According to r2SCAN+U, FeV₂O₆ in C2/m, #12 has a theoretical gap slope with log volume of 0.98 eV and a log moment slope with log volume of 0.01.